Simulation summary

tetragonal Ca2 O6 Ru1 Zn1 in I4/m, no. 87, at the lattice parameters of Sr2RuZnO6
functional: r2SCAN
average DOS within approximately ±0.2 eV of the Fermi level: 0.340 states/eV per atom
spin polarization around the Fermi energy: 100 %
largest local spin magnetic moment μ_spin: 1.251 μ_B

tetragonal Ge7 Pb1 in P-4m2, no. 115
functional: LDA
average DOS within approximately ±0.2 eV of the Fermi level: 0.036 states/eV per atom
arithmetic mean of the Voigt and Reuss shear moduli: 42.43 GPa
Young's modulus E in the Hill approximation: 104.2 GPa
elastic modulus C11: 124.8 GPa
elastic modulus C12: 25.77 GPa
elastic modulus C13: 41.36 GPa